Formula & Symmetry & Method & Density ρ [g/cm3] & E_hull (compound itself excluded from the hull) [meV atom⁻¹] & Atomisation energy per atom [eV atom⁻¹] & Total density of states (TDOS) at EF [per eV per atom] \\
\hline
CN6Ti4 & Immm, orthorhombic & DFT-r2SCAN & 3.83 & 72 & 6.35 & 0.33 \\
Co4N & Cmcm, orthorhombic & DFT-PBE & 8.32 & 165 & 4.91 & 1.20 \\